Within r2SCANh, BaNd$_{2}$ZnS$_{5}$ [I4/mcm] is found to have a unit cell volume of 848.2 Å³ and a number of atoms in the cell of 36.

Within r2SCAN+U, Li2Mn3(BO3)3 [P1] is found to have a volume of the conventional unit cell (Z = 1) of 174.1 Å³.

Within r2SCAN+rVV10, Zn2SnSb2 [Cmcm] is found to have a unit-cell volume of 561.0 Å³ and a number of atoms in the cell of 20.

Within LDA, CdGeN$_{2}$ [P$\bar{6}$m2] is found to have a unit-cell volume of 60.76 Å³ and a number of atoms in the cell of 4.

Within r²SCAN, Ge$_{2}$N$_{2}$O [Cmc2$_{1}$] is found to have a unit-cell volume of 276.0 Å³ and a number of formula units Z of 4.

Within r²SCAN, Fe$_{6}$CoPt [P4/mmm] is found to have a unit cell volume (Z = 1) of 97.76 Å³.

Within PBEsol, TaPd [Pmma] is found to have a unit cell volume of 63.25 Å³ and a number of atoms in the cell of 4.

Within r²SCAN, B$_{5}$Al$_{2}$As$_{3}$Sb$_{4}$ [R3m] is found to have a conventional cell volume (hexagonal axes) of 795.1 Å³ and a number of atoms in the cell of 42.

Within MACE-MPA-0 (machine-learned potential), Fe7Sn7F34 [C2/m] (remark: not the ground state) is found to have a cell volume of 1467 Å³ and a number of formula units Z of 2.

Within r²SCAN, KCaI$_{3}$ [R$\bar{3}$] is found to have a unit cell volume (hexagonal axes) of 1360 Å³, a number of formula units Z of 6 and a volume per atom of 45.34 Å³.

Within PET-OMat-S (machine-learned potential), CoNiGeSi [Pm] is found to have a unit-cell volume of 101.6 Å³ and a number of formula units Z of 2.

Within r2SCAN+rVV10, SrMgScF$_{7}$ [Cmc2$_{1}$] is found to have a unit cell volume of 563.2 Å³ and a number of formula units Z of 4.

Within r2SCAN+U, Mo$_{2}$O$_{2}$(PO$_{4}$)(P$_{2}$O$_{7}$) [P$\bar{1}$] is found to have a volume of the conventional unit cell of 522.7 Å³ and a number of formula units Z of 2.

Cs6OsP4 [P63mc] was studied in r2SCAN+rVV10, where its conventional cell volume equals 841.9 Å³ and its number of formula units Z equals 2.

YbMg2FeH8 [P-3m1] was studied in r²SCAN, where its cell volume V equals 102.4 Å³ and its number of atoms in the cell equals 12.

Within r2SCAN+rVV10, Cs$_{3}$Au$_{3}$As$_{2}$ [Cmce] is found to have a unit-cell volume (Z = 4) of 1090 Å³.